Simulation summary

According to SOGGA, Rh5Cd (P4/mmm) has a cell volume (6 atoms) of 84.94 Å³ and a volume per atom of 14.16 Å³. According to SevenNet-l3i5 (machine-learned potential), ZrGa3 (I4/mmm) has a cell volume of 141.2 Å³ and a number of atoms in the cell of 8. At the PET-OMat-S (machine-learned potential) level, Cs4Au2SbP (Amm2) shows a cell volume (16 atoms) of 650.4 Å³. At the PBEsol level, Ni5In (C2/m) shows a cell volume of 141.2 Å³ and a number of atoms in the cell of 12. According to r2SCAN+D3(BJ)-ATM, In4GaP5 (R3m) has a cell volume (hexagonal axes, 30 atoms) of 731.8 Å³. According to r2SCAN, hexagonal YPdAl has a cell volume (9 atoms) of 178.7 Å³ and a volume per atom of 19.85 Å³. According to PBEsol, Pu2Ir (P-62m) has a cell volume of 199.5 Å³ and a number of formula units Z of 3. According to r2SCAN, Ba3MoN3 (Cmcm) has a cell volume (28 atoms) of 627.0 Å³.